r2SCAN meta-GGA predicts that Al2Ti5C3 in R-3m (T = 300 K) has a median free path (heat carriers) of 45 nm, a median speed (heat carriers) of 3.4 km/s and a median lifetime (heat carriers) of 12 ps. r²SCAN+U predicts that Ni2ZnO4 in I4_1/a (T = 300 K) has a median free path (heat carriers) of 110 nm, a median speed (heat carriers) of 3.7 km/s and a median lifetime (heat carriers) of 26 ps. r²SCAN+rVV10 gives MgCaBaSb2 in Cmc2_1 (T = 300 K) a median free path (heat carriers) of 28 nm, a median speed (heat carriers) of 1.9 km/s and a median lifetime (heat carriers) of 13 ps. r²SCAN+rVV10 predicts that InCuGeSe4 in I-4 (T = 300 K) has a median free path (heat carriers) of 82 nm, a median speed (heat carriers) of 1.8 km/s and a median lifetime (heat carriers) of 37 ps. r2SCAN meta-GGA gives LaBa2SbO6 in C2/m (T = 300 K) a median free path (heat carriers) of 2.3 nm, a median speed (heat carriers) of 2.2 km/s and a median lifetime (heat carriers) of 1.3 ps. r2SCAN meta-GGA gives Ga2In6PtO8 in Fm-3m (T = 600 K) a median free path (heat carriers) of 50 nm, a median speed (heat carriers) of 2.9 km/s and a median lifetime (heat carriers) of 16 ps. r²SCAN+rVV10 predicts that Bi2Ba2O2Te3 in C2/m (T = 300 K) has a median free path (heat carriers) of 11 nm, a median speed (heat carriers) of 1.4 km/s and a median lifetime (heat carriers) of 9.2 ps. r2SCAN meta-GGA predicts that AuAsO3 in C2/m (T = 600 K) has a median free path (heat carriers) of 22 nm, a median speed (heat carriers) of 3.0 km/s and a median lifetime (heat carriers) of 8.5 ps. r²SCAN+U predicts that LaV(PO4)2 in C2 (at 300 K) has a median free path (heat carriers) of 12 nm, a median speed (heat carriers) of 3.0 km/s and a median lifetime (heat carriers) of 4.3 ps. r2SCAN meta-GGA predicts that CaSe2 in I4/mcm (T = 300 K) has a median free path (heat carriers) of 15 nm, a median speed (heat carriers) of 2.5 km/s and a median lifetime (heat carriers) of 5.9 ps. r2SCAN meta-GGA gives Al4SrS7 in Pmn2_1 (T = 600 K) a median free path (heat carriers) of 1.1 nm, a median speed (heat carriers) of 1.6 km/s and a median lifetime (heat carriers) of 0.79 ps. r²SCAN+rVV10 predicts that In3AgP2Se2 in P-4m2 (T = 300 K) has a median free path (heat carriers) of 10 nm, a median speed (heat carriers) of 1.4 km/s and a median lifetime (heat carriers) of 7.9 ps. r2SCAN meta-GGA predicts that Cr4FeAgSe8 in F-43m (T = 300 K) has a median free path (heat carriers) of 130 nm, a median speed (heat carriers) of 2.1 km/s and a median lifetime (heat carriers) of 42 ps. r2SCAN meta-GGA predicts that Be2MgSe3 in Cc (T = 600 K) has a median free path (heat carriers) of 61 nm, a median speed (heat carriers) of 2.7 km/s and a median lifetime (heat carriers) of 20 ps. r²SCAN+rVV10 gives Sr2Ca2Bi2O in I4/mmm (at 300 K) a median free path (heat carriers) of 31 nm, a median speed (heat carriers) of 2.2 km/s and a median lifetime (heat carriers) of 14 ps. r2SCAN meta-GGA predicts that CaY2O4 in Fd-3m (at 300 K) has a median free path (heat carriers) of 130 nm, a median speed (heat carriers) of 3.5 km/s and a median lifetime (heat carriers) of 34 ps.